DFT results

Within r2SCAN, the (101) face of AlBaFO4Sr2 [I4/mcm, tetragonal] (half a plane of O2F termination above Sr, O, BaAl, O, Sr, O2F and Sr) is found to have a calculated surface bandgap Eg of 3.37 eV.

The (01-12) face of CdMgO2 [R-3m, rhombohedral] (O termination above MgCd) was studied in r2SCAN, where its calculated surface bandgap Eg equals 1.30 eV.

Within r2SCAN, the (100) face of S4Y2Zn [Pnma, orthorhombic] (Y termination above 2 S) is found to have a calculated surface bandgap Eg of 2.40 eV.

Within r2SCAN, the (10-10) face of BiO6ScW [P-31c, trigonal] (Sc (out of ScW) termination above 2 O, 2 O, W (out of ScW) and 2 O) is found to have a calculated surface bandgap Eg of 1.82 eV.